First-principles data

We ran r²SCAN+rVV10 on Sr2CaCd2Sb2F4 (I4/mmm) and found that its shear elastic modulus is 21 GPa and its Young's modulus (Y) is 57 GPa.
We ran r²SCAN+U on Mg2Nb2VO8 (C2/c) and found that its shear elastic modulus is 67.5 GPa, its Young's modulus (Y) is 176 GPa, its negative ratio of transverse to axial strain is 0.31, its crystal density is 4.72 g/cm3, its bulk modulus B is 149 GPa and its A^U is 0.26.
When Y5Rh4Ir (P4/mmm) is calculated with r²SCAN, the shear elastic modulus is 33.0 GPa, the Young's modulus (Y) is 90.7 GPa, the negative ratio of transverse to axial strain is 0.37, the crystal density is 8.73 g/cm3 and the bulk modulus B is 121 GPa.
When Ba3Al10GeO20 (C2/m) is calculated with r²SCAN, the shear elastic modulus is 73.3 GPa, the Young's modulus (Y) is 186 GPa, the negative ratio of transverse to axial strain is 0.27, the crystal density is 4.27 g/cm3, the bulk modulus B is 136 GPa and the A^U is 0.22.
When La2Pd3AgGe4 (P-4m2) is calculated with r²SCAN, the shear elastic modulus is 42.4 GPa, the Young's modulus (Y) is 113 GPa, the negative ratio of transverse to axial strain is 0.33, the crystal density is 8.34 g/cm3, the bulk modulus B is 110 GPa and the A^U is 0.47.
When CsMoO(P2O7) (P2_1/c) is calculated with r²SCAN+U, the shear elastic modulus is 22.7 GPa, the Young's modulus (Y) is 56.8 GPa, the negative ratio of transverse to axial strain is 0.25, the crystal density is 3.76 g/cm3, the bulk modulus B is 37.0 GPa and the A^U is 0.85.
We ran r²SCAN on Cu2GeSe3 (Cmc2_1) and found that its shear elastic modulus is 29.4 GPa, its Young's modulus (Y) is 77.0 GPa, its negative ratio of transverse to axial strain is 0.31, its crystal density is 5.60 g/cm3, its bulk modulus B is 67.0 GPa and its A^U is 0.33. Measurements on Cu2GeSe3 (tetragonal) find a density of 5.57 g/cm³ (directly measured).
We ran r²SCAN on SmBi2O4Cl (P4/mmm) and found that its shear elastic modulus is 37.4 GPa, its Young's modulus (Y) is 96.2 GPa, its negative ratio of transverse to axial strain is 0.29, its crystal density is 8.07 g/cm3, its bulk modulus B is 67.6 GPa and its A^U is 2.3.